DFT results

| formula | space group | theory | lowest ω$_{opt}$(Γ) (< 0 if imaginary) [cm-1] | orientationally averaged electronic relative permittivity ε$_r$,∞ | directionally averaged lattice thermal conductivity κ$_L$ at 300 K [W m-1 K-1] | κ$_L$ perpendicular to c at 300 K [W m-1 K-1] | c-axis lattice thermal conductivity at 300 K [W m-1 K-1] | directionally averaged lattice thermal conductivity at 300 K without isotope scattering [W m-1 K-1] |
|---|---|---|---|---|---|---|---|---|
| GaYN$_2$ | P$\bar{4}$m2 | DFT-PBEsol | 161.3 | 7.182 | 21.23 | 25.93 | 11.85 | 21.44 |